Calculated properties

| Formula | Symmetry | Method | Result |
|---|---|---|---|
| Ga4 In1 N2 P2 Sb1 | Cm, no. 8 | PET-OMat-S (machine-learned potential) | unit-cell volume (20 atoms) 381.8 Å³; volume per atom 19.09 Å³ |
| Cu1 Li1 S1 | Pnma, no. 62 | PBEsol | conventional cell volume (12 atoms) 188.9 Å³ |
| B8 Hf5 Zn1 | Pmma, no. 51 | r2SCAN | volume of the unit cell 307.4 Å³; number of atoms in the cell 28 |
| As3 Cd2 P1 Si2 | C2, no. 5 | r2SCAN | volume of the conventional unit cell 371.5 Å³; number of atoms in the cell 16; volume per atom 23.22 Å³ |
| Au5 Bi1 In4 | P3m1, no. 156 | PET-OMAD-S (machine-learned potential) | conventional cell volume 226.3 Å³; number of atoms in the cell 10; volume per atom 22.63 Å³ |
| Al1 I1 S1 | Pmn2<sub>1</sub>, no. 31 | BEEF-vdW | volume of the conventional unit cell (Z = 2) 196.1 Å³ |
| yttrium orthoniobate | P2/c, no. 13 | r2SCAN | unit cell volume (12 atoms) 146.6 Å³ |
| Cd2SSe | R3m | PBEsol | conventional cell volume (hexagonal axes) 632.9 Å³; number of formula units Z 6 |